First-principles data

Measurements on Cr3Se4 (monoclinic, NiAs-related, C2/m) find a density of 5.818 g/cm³ (X-ray density, X-ray diffraction).
Q: What does r2SCAN+rVV10 give for the chromium selenide Cr3Se4 (P-3m1)?
A: The E_hull is 67 meV atom⁻¹, the cohesive energy (E_coh) is 3.91 eV per atom, the DOS at the Fermi level is 0.31 per eV per atom, the band value of the electronic specific heat coefficient is 5.11 mJ/(mol K²) and the ρ is 5.65 g cm⁻³.

Task: estimate the r²SCAN result for intermetallic LaNiZn (C2/m).
Answer: E_hull 0.0 meV atom⁻¹, cohesive energy (E_coh) 3.73 eV per atom, DOS at the Fermi level 0.64 per eV per atom, band value of the electronic specific heat coefficient 4.53 mJ/(mol K²) and ρ 7.15 g cm⁻³

Task: estimate the GGA-PBEsol result for the lead cadmium selenide Pb2CdSe3 (P-3m1).
Answer: entropy S at T = 298.15 K 292.92 J/(mol K)

Task: estimate the r²SCAN result for NaSm3GeS7 (P63).
Answer: vibrational contribution to the entropy at 50 K 34 J/(mol K), vibrational contribution to the entropy at 100 K 113 J/(mol K), vibrational contribution to the entropy at 200 K 257 J/(mol K), vibrational contribution to the entropy at 298 K 361 J/(mol K), vibrational contribution to the entropy at 600 K 560 J/(mol K) and vibrational contribution to the entropy at 1000 K 710 J/(mol K)

Q: What does r²SCAN give for Ba6NiIn2 (P21/c)?
A: The E_hull is 81 meV atom⁻¹, the cohesive energy (E_coh) is 2.64 eV per atom, the DOS at the Fermi level is 0.61 per eV per atom, the band value of the electronic specific heat coefficient is 12.96 mJ/(mol K²) and the ρ is 4.41 g cm⁻³.

Q: What does r2SCAN+U give for NaDyNiWO6 (P21)?
A: The vibrational contribution to the entropy at 50 K is 13 J/(mol K), the vibrational contribution to the entropy at 100 K is 50 J/(mol K), the vibrational contribution to the entropy at 200 K is 133 J/(mol K), the vibrational contribution to the entropy at 298 K is 203 J/(mol K), the vibrational contribution to the entropy at 600 K is 354 J/(mol K) and the vibrational contribution to the entropy at 1000 K is 475 J/(mol K).

Task: estimate the r2SCAN+rVV10 result for SnTe2Se (Cmcm).
Answer: E_hull 69 meV atom⁻¹, cohesive energy (E_coh) 2.96 eV per atom, DOS at the Fermi level 0.36 per eV per atom, band value of the electronic specific heat coefficient 3.44 mJ/(mol K²), ρ 6.16 g cm⁻³ and formation energy with SOC -0.168 eV per atom

Task: estimate the PBEsol+DMFT result for IrCo3 (Imm2).
Answer: linear specific heat coefficient γ 44.88 mJ/(mol K²)

Task: estimate the r2SCAN+rVV10 result for the lanthanum tin telluride La2SnTe5 (Pbam).
Answer: E_hull 43 meV atom⁻¹, cohesive energy (E_coh) 4.31 eV per atom, DOS at the Fermi level 0.33 per eV per atom, band value of the electronic specific heat coefficient 6.24 mJ/(mol K²), ρ 6.82 g cm⁻³ and formation energy with SOC -1.256 eV per atom

Q: What does r²SCAN give for intermetallic Sr4CuSn8 (Pmm2)?
A: The E_hull is 116 meV atom⁻¹, the cohesive energy (E_coh) is 3.30 eV per atom, the DOS at the Fermi level is 0.52 per eV per atom, the band value of the electronic specific heat coefficient is 15.9 mJ/(mol K²), the ρ is 5.66 g cm⁻³ and the formation energy with SOC is -0.448 eV per atom.

Task: estimate the PBEsol+DMFT result for the cobalt scandium oxide CoSc2O (R-3m) (uniaxially strained by -3% along [0001], zero transverse strain).
Answer: linear specific heat coefficient γ 7.636 mJ/(mol K²)

Experimentally, V5Si3 (I4/mcm) has a standard entropy of 208.78 J/(mol K) (298 K).
Q: What does r²SCAN give for hexagonal pentavanadium trisilicide (V5Si3)?
A: The vibrational contribution to the entropy at 50 K is 4.8 J/(mol K), the vibrational contribution to the entropy at 100 K is 32.8 J/(mol K), the vibrational contribution to the entropy at 200 K is 106.4 J/(mol K), the vibrational contribution to the entropy at 298 K is 168.8 J/(mol K), the vibrational contribution to the entropy at 600 K is 296.0 J/(mol K) and the vibrational contribution to the entropy at 1000 K is 394.4 J/(mol K).

Task: estimate the r²SCAN result for PaAgSbN (P4/nmm).
Answer: E_hull 0.0 meV atom⁻¹, cohesive energy (E_coh) 5.23 eV per atom, DOS at the Fermi level 0.09 per eV per atom, band value of the electronic specific heat coefficient 0.88 mJ/(mol K²), ρ 10.07 g cm⁻³ and formation energy with SOC -1.101 eV per atom

Q: What does r²SCAN give for Ti2NbMo5 (I4/mmm)?
A: The E_hull is 61 meV atom⁻¹, the cohesive energy (E_coh) is 5.58 eV per atom, the DOS at the Fermi level is 1.02 per eV per atom, the band value of the electronic specific heat coefficient is 19.20 mJ/(mol K²) and the ρ is 8.75 g cm⁻³.

Task: estimate the r²SCAN result for A-site-ordered spinel CuInCr4Se8.
Answer: vibrational contribution to the entropy at 50 K 43 J/(mol K), vibrational contribution to the entropy at 100 K 150 J/(mol K), vibrational contribution to the entropy at 200 K 332 J/(mol K), vibrational contribution to the entropy at 298 K 459 J/(mol K), vibrational contribution to the entropy at 600 K 694 J/(mol K) and vibrational contribution to the entropy at 1000 K 871 J/(mol K)

Task: estimate the PBEsol+DMFT result for Mn2Fe2PtNi (Amm2).
Answer: linear specific heat coefficient γ 80.46 mJ/(mol K²)

Task: estimate the r²SCAN result for LaAgZn2Al (Imm2).
Answer: E_hull 49 meV atom⁻¹, cohesive energy (E_coh) 3.02 eV per atom, DOS at the Fermi level 0.54 per eV per atom, band value of the electronic specific heat coefficient 6.40 mJ/(mol K²) and ρ 6.55 g cm⁻³

Q: What does r²SCAN give for the iron nickel boride Fe3Ni20B6 (Fm-3m)?
A: The E_hull is 0.0 meV atom⁻¹, the cohesive energy (E_coh) is 5.21 eV per atom, the DOS at the Fermi level is 0.52 per eV per atom, the band value of the electronic specific heat coefficient is 36.0 mJ/(mol K²) and the ρ is 8.37 g cm⁻³.

Q: What does r²SCAN give for Sc5GeS4 (I4/m)?
A: The E_hull is 5 meV atom⁻¹, the cohesive energy (E_coh) is 5.49 eV per atom, the DOS at the Fermi level is 0.41 per eV per atom, the band value of the electronic specific heat coefficient is 9.6 mJ/(mol K²) and the ρ is 3.85 g cm⁻³.

Q: What does r²SCAN give for intermetallic ScV2Fe9 (R-3m)?
A: The E_hull is 100 meV atom⁻¹, the cohesive energy (E_coh) is 4.63 eV per atom, the DOS at the Fermi level is 0.57 per eV per atom, the band value of the electronic specific heat coefficient is 16.1 mJ/(mol K²) and the ρ is 6.76 g cm⁻³.

Q: What does PBEsol+DMFT give for a (10-10) slab of intermetallic Y6FeSn2 (P-62m) (t_film = 7.0 Å)?
A: The linear specific heat coefficient γ is 19.377 mJ/(mol K²).

Q: What does r²SCAN give for intermetallic La3Ga2 (C2/c)?
A: The E_hull is 1 meV atom⁻¹, the cohesive energy (E_coh) is 4.08 eV per atom, the DOS at the Fermi level is 0.56 per eV per atom, the band value of the electronic specific heat coefficient is 6.60 mJ/(mol K²) and the ρ is 6.54 g cm⁻³.

Q: What does r²SCAN give for intermetallic Li5Mg2Ag5 (C2/m)?
A: The E_hull is 20 meV atom⁻¹, the cohesive energy (E_coh) is 2.30 eV per atom, the DOS at the Fermi level is 0.29 per eV per atom, the band value of the electronic specific heat coefficient is 8.3 mJ/(mol K²) and the ρ is 5.11 g cm⁻³.

Task: estimate the PBEsol+DMFT result for intermetallic MnFe2Co (I4/mmm).
Answer: linear specific heat coefficient γ 36.912 mJ/(mol K²)

Task: estimate the r²SCAN result for MgRh4Zn5 (C2/m).
Answer: E_hull 18 meV atom⁻¹, cohesive energy (E_coh) 3.53 eV per atom, DOS at the Fermi level 0.19 per eV per atom, band value of the electronic specific heat coefficient 4.4 mJ/(mol K²) and ρ 9.29 g cm⁻³

Task: estimate the PBEsol, harmonic, at constant volume result for the tantalum boride Ta3B2 (P4/mbm).
Answer: PBEsol harmonic phonon heat capacity CV at 298 K 100.0 J/(mol K)

Task: estimate the PBEsol+DMFT result for a (0001) slab of nickel gold antimonide Ni3AuSb8 (R-3) (t_film = 3.6 Å).
Answer: linear specific heat coefficient γ 26.82 mJ/(mol K²)

Task: estimate the r²SCAN result for 3R delafossite YCuO2.
Answer: vibrational contribution to the entropy at 50 K 10.4 J/(mol K), vibrational contribution to the entropy at 100 K 30.8 J/(mol K), vibrational contribution to the entropy at 200 K 68.0 J/(mol K), vibrational contribution to the entropy at 298 K 97.6 J/(mol K), vibrational contribution to the entropy at 600 K 159.6 J/(mol K) and vibrational contribution to the entropy at 1000 K 208.8 J/(mol K)

Q: What does PBEsol+DMFT give for intermetallic TiNbCo4Al2 (P4/mmm)?
A: The linear specific heat coefficient γ is 48.200 mJ/(mol K²).

Task: estimate the r2SCAN+rVV10 result for the cerium gold antimonide CeAuSb (P63/mmc).
Answer: E_hull 0.0 meV atom⁻¹, cohesive energy (E_coh) 4.66 eV per atom, DOS at the Fermi level 0.05 per eV per atom, band value of the electronic specific heat coefficient 0.36 mJ/(mol K²), ρ 9.75 g cm⁻³ and formation energy with SOC -1.016 eV per atom

Q: What does r²SCAN give for KBaPO4 (Pnma)?
A: The heat capacity at constant volume (50 K) is 37.1 J/(mol K), the heat capacity at constant volume (100 K) is 75.6 J/(mol K), the heat capacity at constant volume (200 K) is 109.2 J/(mol K), the heat capacity at constant volume (298 K) is 128.8 J/(mol K), the heat capacity at constant volume (600 K) is 156.8 J/(mol K) and the heat capacity at constant volume (1000 K) is 167.3 J/(mol K).

Q: What does PBEsol+DMFT give for paramontroseite vanadium dioxide (VO2)?
A: The linear specific heat coefficient γ is 27.783 mJ/(mol K²).